{"compound": "Li3NaO4Si", "space_group": "I4_1/a, no. 88", "system": "Si-site Al", "method": "r2SCAN with HSE06 band edges", "remark": "further charges may be stable", "(-/0) acceptor level above the valence band [eV]": 2.35, "(-/0) acceptor level below the conduction band [eV]": 4.12}
{"compound": "AgZn3GaS5", "space_group": "P1", "system": "F on S's site, site 1a at 0.1 0.13 0.4", "method": "r2SCAN with HSE06 band edges", "(-/+) transition level above the valence band [eV]": 1.95, "(-/+) transition level below the conduction band [eV]": 0.90}
{"compound": "LiNbO2", "space_group": "R3m, no. 160", "system": "O-site Cl, site 3a at 0 0 0.42", "method": "HSE06", "(0/+) donor level above the valence band [eV]": 1.71, "(0/+) donor level below the conduction band [eV]": 0.74, "(-/0) acceptor level above the valence band [eV]": 2.13}
{"compound": "B2BaSe4", "space_group": "Cccm, no. 66", "system": "B vacancy", "method": "HSE06", "(+/2+) double donor level above the valence band [eV]": 0.20, "(+/2+) double donor level below the conduction band [eV]": 2.34, "(0/+) donor level above the valence band [eV]": 0.95, "(0/+) donor level below the conduction band [eV]": 1.59, "(-/0) acceptor level above the valence band [eV]": 1.07, "(-/0) acceptor level below the conduction band [eV]": 1.47}
{"compound": "baddeleyite (O2Zr)", "system": "Zr-site Mg next to Zr-site Mg", "method": "HSE06", "(4-/2-) transition level above the valence band [eV]": 1.95, "(4-/2-) transition level below the conduction band [eV]": 3.26}
{"compound": "C2CaO4", "space_group": "Pmna, no. 53", "system": "O-site N, site 8i at 0.18 0.05 0.39", "method": "r2SCAN with HSE06 band edges", "(0/+) donor level above the valence band [eV]": 2.60, "(0/+) donor level below the conduction band [eV]": 2.33, "(-/0) acceptor level above the valence band [eV]": 3.06, "(-/0) acceptor level below the conduction band [eV]": 1.87}
{"compound": "GaMg2N4Sb", "space_group": "Pmn2_1, no. 31", "system": "Ga vacancy", "method": "r2SCAN with HSE06 band edges", "remark": "further charges may be stable", "(-/+) transition level above the valence band [eV]": 1.87, "(-/+) transition level below the conduction band [eV]": 0.77}
{"compound": "Cu2ZnSiTeS3", "space_group": "Cm", "system": "Ni on Zn's site", "method": "HSE06", "(-/0) acceptor level above the valence band [eV]": 0.80, "(-/0) acceptor level below the conduction band [eV]": 1.04}
{"compound": "HgMgP4Si2", "space_group": "I-4, no. 82", "system": "Si on the Mg site", "method": "HSE06", "(+/2+) double donor level above the valence band [eV]": 1.40, "(+/2+) double donor level below the conduction band [eV]": 0.80, "(0/+) donor level above the valence band [eV]": 1.67, "(0/+) donor level below the conduction band [eV]": 0.52}
{"compound": "Li2C6H4O8S2·2H2O", "space_group": "P-1", "system": "Cl on O's site, site 2i at 0.11 0.86 0.65", "method": "r2SCAN+rVV10 with HSE06 band edges", "(0/+) donor level above the valence band [eV]": 2.08, "(0/+) donor level below the conduction band [eV]": 2.10, "(-/0) acceptor level above the valence band [eV]": 2.87, "(-/0) acceptor level below the conduction band [eV]": 1.31}
{"compound": "AgCuSe4SnZn", "space_group": "I-4, no. 82", "system": "H in an interstitial position", "method": "HSE06", "(0/+) donor level above the valence band [eV]": 0.79, "(0/+) donor level below the conduction band [eV]": 0.00}
{"compound": "NaZnP", "space_group": "P4/nmm", "system": "P vacancy", "method": "DD-RSH-CAM", "remark": "further charges may be stable", "(+/2+) double donor level above the valence band [eV]": 0.07, "(+/2+) double donor level below the conduction band [eV]": 2.09, "(0/+) donor level above the valence band [eV]": 1.45, "(0/+) donor level below the conduction band [eV]": 0.70, "(-/0) acceptor level above the valence band [eV]": 1.59, "(-/0) acceptor level below the conduction band [eV]": 0.56}
{"compound": "CuLaOS", "space_group": "P4/nmm, no. 129", "system": "O on the S site", "method": "HSE06", "(2-/0) transition level above the valence band [eV]": 1.90, "(2-/0) transition level below the conduction band [eV]": 0.99}
{"compound": "sinoite (N2OSi2)", "system": "H in an interstitial position next to N-site C", "method": "r²SCAN", "remark": "C_N–H_i(-2) is lower with its parts further apart", "(2-/0) transition level above the valence band [eV]": 4.80}
{"compound": "Al2CS", "space_group": "I-42d, no. 122", "system": "C-site B", "method": "r2SCAN with HSE06 band edges", "(+/2+) double donor level above the valence band [eV]": 0.14, "(+/2+) double donor level below the conduction band [eV]": 2.38, "(0/+) donor level above the valence band [eV]": 0.82, "(0/+) donor level below the conduction band [eV]": 1.71, "(-/0) acceptor level above the valence band [eV]": 1.63, "(-/0) acceptor level below the conduction band [eV]": 0.90}
{"compound": "Cu4P10Sn", "space_group": "R3m, no. 160", "system": "P vacancy, site 9b at 0.17 0.83 0.33", "method": "r2SCAN with HSE06 band edges", "(0/+) donor level above the valence band [eV]": 0.86, "(0/+) donor level below the conduction band [eV]": 0.19, "(-/0) acceptor level above the valence band [eV]": 0.99, "(-/0) acceptor level below the conduction band [eV]": 0.06}
{"compound": "CuAu-I ordered As2GaIn", "space_group": "P-4m2, no. 115", "system": "H in an interstitial position next to As-site S, an ordered alloy", "method": "r²SCAN", "(0/2+) transition level above the valence band [eV]": 0.06}
{"compound": "wurtzite GaN", "space_group": "P63mc", "system": "B on Ga's site next to Cd on Ga's site", "method": "r²SCAN", "(0/+) donor level above the valence band [eV]": -0.12, "(-/0) acceptor level above the valence band [eV]": 0.27}
{"compound": "La10Se19", "space_group": "P4_2/n, no. 86", "system": "Se-site I, site 2a at 0.25 0.25 0.25", "method": "r2SCAN+rVV10 with HSE06 band edges", "(0/+) donor level above the valence band [eV]": 1.04, "(0/+) donor level below the conduction band [eV]": 0.01}
{"compound": "Ba2GeP2", "space_group": "P2_1/c, no. 14", "system": "H in an interstitial position", "method": "HSE06", "remark": "further charges may be stable", "(-/+) transition level above the valence band [eV]": 0.69, "(-/+) transition level below the conduction band [eV]": 0.25}
{"compound": "AlGaTe3", "space_group": "Cc, no. 9", "system": "Te on the Ga site", "method": "r2SCAN+rVV10 with HSE06 band edges", "(-/0) acceptor level above the valence band [eV]": 0.61, "(-/0) acceptor level below the conduction band [eV]": 0.79, "(2-/-) double acceptor level above the valence band [eV]": 1.25, "(2-/-) double acceptor level below the conduction band [eV]": 0.15, "(3-/2-) triple acceptor level above the valence band [eV]": 1.38, "(3-/2-) triple acceptor level below the conduction band [eV]": 0.02}
{"compound": "AlInTe3", "space_group": "Cc, no. 9", "system": "In vacancy", "method": "r2SCAN+rVV10 with HSE06 band edges", "(2-/-) double acceptor level above the valence band [eV]": 1.00, "(2-/-) double acceptor level below the conduction band [eV]": 0.61, "(3-/2-) triple acceptor level above the valence band [eV]": 1.20, "(3-/2-) triple acceptor level below the conduction band [eV]": 0.41}
{"compound": "Ag2S3Te", "space_group": "Cc, no. 9", "system": "Ag on the Te site", "method": "HSE06", "(2-/-) double acceptor level above the valence band [eV]": 1.58, "(2-/-) double acceptor level below the conduction band [eV]": 0.69, "(3-/2-) triple acceptor level above the valence band [eV]": 1.60, "(3-/2-) triple acceptor level below the conduction band [eV]": 0.67}
{"compound": "C-type O3Sc2", "system": "Sc-site Zr next to Sc-site Zr", "method": "r²SCAN", "(0/2+) transition level above the valence band [eV]": 3.93, "(-/0) acceptor level above the valence band [eV]": 4.62, "(2-/-) double acceptor level above the valence band [eV]": 4.73}